r²SCAN+rVV10 predicts that BiNaK2Sb2 (Ibam) has a distance to the convex hull of 46 meV per atom, an atomization energy per atom of 2.31 eV/atom, a ρ of 4.18 g/cm³ and a formation energy per atom including spin-orbit coupling of -0.446 eV/atom. r2SCAN gives LaMgAgGe2 (I-4m2) a V/N of 21.5 Å³ per atom. r²SCAN+D3(BJ)-ATM predicts that a sheet of Nb2Te (P4/nmm) (1 layer) has a cleavage energy E_cl of 0.46 J m⁻². diffusion Monte Carlo on cohesion (with LDA's fixed nodes, against r²SCAN) predicts that CaSi2P2O2 (Fdd2) has a cohesive energy correction ΔE_coh from diffusion quantum Monte Carlo of -0.10 eV/atom. r2SCAN gives MoTaTi2 (F-43m) a Ta magnetic moment of 0.13 μ_B and a Mo magnetic moment of -0.28 μ_B. r²SCAN+rVV10 gives amorphous Al43Ti36Hf21 oxide (remark: a learned potential made the glass) an ε_∞ of 4.27 and a static dielectric constant ε_0 of 17.2. r2SCAN predicts that Ge2TeS (P21/m) (T = 300 K) has a frequency ω at which the normalized cumulative κ_L of 100 nm grains reaches 50% of 51 cm-1 and a frequency ω at which the normalized cumulative κ_L of 100 nm grains reaches 90% of 106 cm-1. r²SCAN+rVV10 gives LiInI4 (P21/c) a K_0 of 12 GPa. r2SCAN gives La2PdAl4Ge2 (I4/mmm) a resistivity ρ at 300 K of 44.7 uOhm cm. PET-OMat-S (machine-learned potential) gives Ga2In2AsSbP2 (Pm) a V/N of 26.5 Å³ per atom. r2SCAN predicts that Al2BaGe (Pmmn) has a magnetization M of 0.00 Bohr magnetons per atom. r²SCAN+rVV10 predicts that Rb2Ac2PaS6 (C2/m) has a distance to the convex hull of 66 meV per atom, an atomization energy per atom of 5.23 eV/atom, a ρ of 4.68 g/cm³ and a formation energy per atom including spin-orbit coupling of -2.078 eV/atom. r²SCAN+rVV10 predicts that C14H14CuN2O6 (P-1) has a computed band gap E_g of 1.28 eV. r2SCAN predicts that SrAg2F4 (Cmmm) has an electron density-of-states effective mass of 0.45 m_e, an electron effective density of states (Nc) at 300 K of 7.7e+18 cm^-3, a ΔE to next CB of 4.53 eV, a hole eff. mass of 2.5 m_e, a hole density-of-states effective mass of 5.6 m_e and an effective density of states in the valence band at 300 K of 3.3e+20 cm^-3. LDA gives Cu substituting for Si in Ir2Si (Pnma) (12.5% Cu) a density of states N(E) averaged over approximately E_F ± 0.4 eV of 0.551 states/eV per atom. r2SCAN gives RhMgGe (P4/nmm) a DOS(E_F) of 0.40 per eV per atom. MACE-MPA-0 (machine-learned potential) gives Rh5NiMnTa (Pmmm) a Hill shear modulus of 115.2 GPa, an aggregate Young's modulus Y (VRH) of 296.6 GPa, a maximum zone-centre vibrational frequency of the computational cell of 228.8 cm-1, an E_mix (ref. TaMnRh6 and TaMnNi6, both P4/mmm) of 7.714 meV per atom, a polycrystalline Poisson's ratio ν (Hill average) of 0.288 and a longitudinal sound speed in the polycrystalline material of 5.717 km s⁻¹. HSE06 predicts that a random solid solution of Cu0.75Ag0.25InTe2 (I-42d) has a computed E_g (with SOC) of 0.82 eV and a computed bandgap bowing coefficient b of 0.06 eV. r²SCAN+U predicts that Mo2WO6 (P42/mnm) has a formation energy of -2.10 eV/atom. r²SCAN+U gives Os2NiBa4O12 (R-3m) a μ_0M of 0.18 T and a spin polarization of the density of states at the Fermi level of 100 %. r2SCAN predicts that Zr3Mg (P4/mmm) has a DOS(E_F) of 0.97 per eV per atom. BEEF-vdW gives an Ag-on-Pd substitution (next to 8 Pd and 4 Ti) in Pd6TiSc (P4/mmm) (1 out of 24) (remark: doubtful: it includes the strain energy of another functional's geometry) a substitution energy E_sub of 0.54 eV. r²SCAN+rVV10 with HSE06 band edges predicts that an O vacancy in PdI2O6 (Pbca) (Wyckoff position 8c at (0.18, -0.01, 0.45)) has a charge-state transition level (0/-) referenced to the VBM of 2.04 eV and a charge-state transition level (0/-) under the CBM of 0.81 eV. PET-MAD-S 1.6+D3(BJ) (machine-learned potential) gives LiHfIrGe (F-43m) a longitudinal sound speed in the polycrystalline material of 4.352 km s⁻¹, an isotropic aggregate V_S of 2.150 km s⁻¹ and a Debye temperature Θ_D from the average sound velocity of 291.3 K. r2SCAN predicts that a (10-14)-oriented CoMn4 surface (R-3m) has a surface energy σ of 1.88 J m⁻². HSE06 with spin–orbit coupling gives SnZnCu2S4 (P-42m) an intrinsic thermopower at 600 K with a scattering rate proportional to the density of states of -813 μV/K and an intrinsic thermopower at 900 K with a scattering rate proportional to the density of states of -554 μV/K. OFR2 gives MnTa3 (P4/mmm) a density of states N(E) averaged over approximately E_F ± 0.2 eV of 1.005 states/eV per atom and a mean Fermi velocity ⟨v_F⟩ of 4.479 10⁵ m/s. HSE06 with spin–orbit coupling gives holes in Cd4SeS3 (R3m) a maximum PF/τ at 600 K with a Seebeck coefficient of at least 100 μV/K in magnitude of 7.7 ×10¹⁰ W/(m K² s) and a maximum PF/τ at 900 K with a Seebeck coefficient of at least 100 μV/K in magnitude of 18 ×10¹⁰ W/(m K² s). r²SCAN with spin–orbit coupling gives electrons in WTe2 (P-6m2) (remark: The undoped crystal's own electrons and holes change the coefficient by 10 μV/K or more up to 10¹⁹ per cm³ at 900 K, and the second set's often at heavier doping and lower temperature too. Those values hang on the gap, and on giving electrons and holes the same relaxation time. r2SCAN usually makes a gap too narrow. HSE06 gives these bands a gap of 0.97 eV) a Seebeck coefficient S at T = 300 K and doping concentration 1e+18 cm⁻³ of -587 μV/K, a Seebeck coefficient S at T = 300 K and doping concentration 1e+19 cm⁻³ of -391 μV/K, a Seebeck coefficient S at T = 300 K and doping concentration 1e+20 cm⁻³ of -211 μV/K and a Seebeck coefficient S at T = 300 K and doping concentration 1e+21 cm⁻³ of -65 μV/K. MACE-MPA-0 (machine-learned potential) predicts that AlCuNiTa (F-43m) (remark: without LO-TO splitting) has an ω_max(Γ) of 283 cm-1. r2SCAN predicts that LiAgAu2Ti2O6 (C2/m) has a K_0 of 129 GPa. HSE06 gives AlPdO2 (R-3m) an elastic modulus C33 of 683.7 GPa, an elastic modulus C44 of 60.33 GPa, a polycrystalline Poisson's ratio ν (Hill average) of 0.279, a longitudinal sound speed in the polycrystalline material of 7.284 km s⁻¹, an isotropic aggregate V_S of 4.036 km s⁻¹ and a Debye temperature Θ_D from the average sound velocity of 614.9 K.